DFT results

When Br₆CaCsTi [C2] is calculated with r2SCAN+U+rVV10, the m_n* at 2° to the bc-plane normal is 8.9 m₀, the electron effective mass along [010] is 24 m₀ and the conduction-band effective mass at 2° from the c axis is 34 m₀. We ran DFT (PBEsol) on Sc8CuRuRh2 [I4/mmm] and found that its softest optical mode frequency at q = 0 (negative if unstable) is 72.37 1/cm. When CoO₆Si₂Zn [C2/c] is calculated with r2SCAN+U, the rms atomic displacement of zinc per Cartesian direction at 0 K is 0.043 Å, the rms atomic displacement of cobalt per Cartesian direction at 0 K is 0.042 Å, the rms atomic displacement of silicon per Cartesian direction at 0 K is 0.040 Å and the rms atomic displacement of oxygen per Cartesian direction at 0 K is 0.056 Å. We ran DFT (PBEsol) on Co₅Ni₃ [Cmmm] and found that its mean atomic volume is 10.4 Å³/atom.